Calculated properties

When an a-SiO2/largely crystalline HfO2 stack with a dipole layer of 50% Lu/50% Sc oxide is calculated with r²SCAN with HSE06's opening (remark: a learned potential made the glass), the computed energy gap of the slab is 4.884 eV.
When Co(C4H6N8)(N3)2 [P-1] is calculated with HSE06, the computed bandgap is 3.50 eV.
When C8H5Br3FNO [P-1] is calculated with r²SCAN+rVV10, the conduction-band density-of-states effective mass is 5.4 m_0, the effective density of states at the conduction band edge at 300 K is 3.2e+20 per cm³, the gap to the next-higher conduction band is 0.14 eV, the effective mass of holes is 7.8 m_0, the hole DOS effective mass is 6.4 m_0 and the effective density of states for holes at T = 300 K is 4.1e+20 per cm³.
We ran r²SCAN on YHfIr [Pnma] and found that its unscreened Drude plasma energy is 2.54 eV, its lowest bare plasma energy over all polarisations is 2.11 eV, its lowest bulk plasmon energy is 14.34 eV, its solar absorptance of an opaque sample is 50 %, its luminous transmittance of a 10 nm thick film is 31 % and its energy width ΔE of the hyperbolic window is 0.00 eV.
When the (010) surface of Ga2Ge2O7 [P21/c] (4.9 Å film) is calculated with HSE06, the E_surf is 0.74 J m⁻².
We ran r²SCAN with HSE06's shift on non-crystalline (In2O3)0.444(Al2O3)0.143(SnO2)0.238(SiO2)0.175 (remark: a learned potential made the glass) and found that its RI at 633 nm is 1.958.
When the (0 1 0) La2IrPd surface [Amm2] (5.9 Å film) is calculated with mBEEF, the WF is 3.18 eV.
When Ti2NiIn [P4/mmm] is calculated with r²SCAN (remark: metallic, and in good metals electrons carry most of the heat), the bulk modulus divided by modulus of rigidity is 2.20, the speed of sound (longitudinal) is 5.32 km/s, the shear-wave speed c_s is 2.83 km/s, the average sound speed v_avg is 3.16 km/s, the Debye characteristic temperature is 372 K and the κ_L,min is 0.95 W m⁻¹ K⁻¹.
We ran r²SCAN on Ni3Sn2Sb [Cmcm] (remark: +1.31 eV and +1.02 eV on other faces) and found that its r2SCAN adsorption energy of H relative to that of CO is 1.04 eV.
We ran PET-MAD-S 1.6 (machine-learned potential) on MgAuGaSe3 [Cm] and found that its G_Hill is 15.02 GPa, its Young's modulus (Voigt–Reuss–Hill average) is 40.85 GPa, its Hill-averaged Poisson ratio is 0.360, its polycrystalline P-wave velocity is 3.441 km/s, its shear sound speed (polycrystalline) is 1.609 km/s and its θ_D from elastic constants is 184.0 K.
When Zr2MnAg [P4/mmm] is calculated with r²SCAN, the modulus of elasticity in shear is 42.1 GPa, the tensile modulus is 110 GPa, the Poisson ratio (ν) is 0.31, the mass density is 7.40 g/cm³, the K is 94.3 GPa and the universal elastic anisotropy (A_U) is 1.2.
We ran r²SCAN on LaRh6Ge3Si [P-6m2] and found that its EFG tensor eigenvalue V_zz for La is -4.47 ×10²¹ V/m², its EFG asymmetry (La) is 0.00, its La quadrupolar coupling magnitude is 22.3 MHz, its highest nuclear quadrupole resonance frequency of lanthanum is 4.78 MHz, its EFG tensor eigenvalue V_zz for Ge is 7.91 ×10²¹ V/m² and its EFG asymmetry (Ge) is 0.25.
When Hg6S3Se2Te [P-4m2] is calculated with r²SCAN (remark: without LO-TO splitting), the highest Γ-point phonon frequency is 238 cm⁻¹.
When tau-manganese aluminum [P4/mmm] (at 300 K) is calculated with r²SCAN, the percentage ratio of third-order to harmonic forces under classical thermal sampling is 15, the percentage share of four-phonon interactions in the scattering of heat-conducting phonons is 9 and the wave-like tunneling share of κ_L in percent is 0.00.
When LiIn2S3I [Cm] is calculated with r²SCAN+rVV10, the EFG tensor eigenvalue V_zz for Li is 0.087 ×10²¹ V/m², the EFG asymmetry (Li) is 0.98, the Li quadrupolar coupling magnitude is 0.085 MHz, the highest nuclear quadrupole resonance frequency of lithium is 0.049 MHz, the EFG tensor eigenvalue V_zz for I is 56.2 ×10²¹ V/m² and the EFG asymmetry (I) is 0.38.
We ran r²SCAN on LaSc2MgPd4 [R-3m] and found that its stiffness matrix element C11 is 135 GPa, its stiffness matrix element C12 is 75.7 GPa, its stiffness matrix element C13 is 66.9 GPa, its stiffness matrix element C33 is 77.3 GPa, its stiffness matrix element C44 is 32.3 GPa and its stiffness matrix element C14 is -0.3 GPa.